First-principles data

divanadium hydride (V2H) [C2/m, #12], +2% biaxial strain in the (001) plane; DFT (PBEsol); d_max from V to its first coordination shell: 1.775 Å; strain perpendicular to the (001) plane: -1.906 %